Simulation summary

Compound	Symmetry	System	Method	Remark	Result
NbIr(101) contact to TiO<sub>2</sub>(100) (P4<sub>2</sub>/mnm)	-	-	r2SCAN+rVV10 with HSE06 band edges	this method failed a lab check: a barrier's change between two metals on one substrate	electron Schottky barrier 0.507 eV; hole Schottky barrier 2.87 eV
Cs<sub>2</sub>ZnPb intermetallic	Cmcm, no. 63	-	r2SCAN shifted to the HSE06 gap+SOC	-	refractive index along the a axis at 589 nm 2.60; RI at 589 nm (along b) 3.29; RI at 589 nm (along c) 2.63
SrLaAsTe	R3m	holes	r2SCAN+SOC	The undoped crystal's own electrons and holes change the coefficient by 10 μV/K or more up to 10¹⁸ per cm³ at 900 K, and the second set's often at heavier doping and lower temperature too. Those values hang on the gap, and on giving electrons and holes the same relaxation time. r2SCAN usually makes a gap too narrow. HSE06 gives these bands a gap of 1.12 eV	Seebeck coefficient α for a doping density of 1e+18/cm³ at 600 K 551 uV/K; Seebeck coefficient α for a doping density of 1e+19/cm³ at 600 K 356 uV/K; Seebeck coefficient α for a doping density of 1e+20/cm³ at 600 K 183 uV/K; Seebeck coefficient α for a doping density of 1e+21/cm³ at 600 K 79 uV/K
Ta2Ru2SiGe	Pm	-	MS1	-	mean density of states in a window of roughly ±0.2 eV centred on E<sub>F</sub> 0.705 states/eV per atom